Simulation summary

crystal, space group, theory, result
NaCr3V2S8, Cm, r2SCAN meta-GGA, unit cell volume 510.4 Å³; number of atoms in the cell 28
Mg5SeTe4, R3m, PBE+D3, "unit cell volume (hexagonal axes, 30 atoms) 967.3 Å³"
Pd2SnRuTe6, Pnma, r²SCAN+rVV10, unit cell volume 982.4 Å³; number of formula units Z 4
CrGeO3, R-3, r2SCAN meta-GGA, unit cell volume (hexagonal axes) 380.3 Å³; number of atoms in the cell 30; volume per atom 12.68 Å³
SiC, R-3m, non-SCC DFTB (tight binding), "unit cell volume (hexagonal axes, Z = 6) 132.2 Å³"
In5Ga3Se6S2, P3m1, PBE+D3(BJ), unit cell volume 428.5 Å³; number of atoms in the cell 16
WSeTe, P-6m2, rev-vdW-DF2, unit cell volume 141.8 Å³; number of atoms in the cell 6
Sc3RuAl2, P4/mmm, HSE06 hybrid DFT, unit cell volume 109.4 Å³; number of formula units Z 1; volume per atom 18.24 Å³
theta-Al2Cu, I4/mcm, optB88-vdW, unit cell volume 182.6 Å³; number of formula units Z 4
Ti2Ga, P63/mmc, "PET-OMATPES (a learned potential that was trained on r²SCAN), at its own relaxed structure and not DFT's", unit cell volume 95.82 Å³; number of formula units Z 2
Fe4AlSi3, P4/mmm, r2SCAN meta-GGA, unit cell volume (8 atoms) 83.04 Å³
Ca2PbCl6, Pnnm, GGA-PBEsol, unit cell volume 517.5 Å³; number of formula units Z 2
GaCrNbO6, P42nm, r²SCAN+U, unit cell volume (Z = 2) 186.8 Å³
K2Pt3Se4, Fmmm, r2SCAN meta-GGA, unit cell volume 952.6 Å³; number of formula units Z 4
L12 VIr3, -, HSE06 hybrid DFT, unit cell volume 54.72 Å³; number of formula units Z 1
Si3N, Cmmm, r²SCAN+rVV10, unit cell volume 525.2 Å³; number of formula units Z 4
Y4BSe2S, Cmmm, PET-OMat-S (machine-learned potential), unit cell volume 359.5 Å³; number of atoms in the cell 16
AlSbAs2, Cm, GGA-PBEsol, unit cell volume (8 atoms) 175.9 Å³
Cu4TiS4, I-42m, AM05, unit cell volume 304.6 Å³; number of atoms in the cell 18
B2 ScAg, Pm-3m, GGA-PBEsol, unit cell volume (Z = 1) 38.69 Å³; volume per atom 19.35 Å³
NaCl-type ScP, -, MACE-MPA-0 (machine-learned potential), unit cell volume 150.0 Å³; number of atoms in the cell 8; volume per atom 18.74 Å³
Ba4Si2SeS7, P1, GAM, unit cell volume 408.2 Å³; number of formula units Z 1
rocksalt ScSb, -, r²SCAN+rVV10, unit cell volume (8 atoms) 201.5 Å³
kieserite-type ZnH2SeO5, -, MACE-MPA-0 (machine-learned potential), unit cell volume (Z = 4) 412.2 Å³